First-principles data

magnesium cadmium tin phosphide MgCdSn2P4 (I-4, No. 82)
functional: DFT-PBEsol
unit cell volume: 399.0 Å³
number of formula units Z: 2